Calculated properties

[HSE06 hybrid DFT] Zr2Ge [P4/nmm]: C33 = 283.3 GPa, C44 = 76.30 GPa, ν (Hill average) = 0.287
[AM05] chromium aluminum carbide MAX phase [No. 194]: C33 = 388 GPa, C44 = 150 GPa, C66 = 155 GPa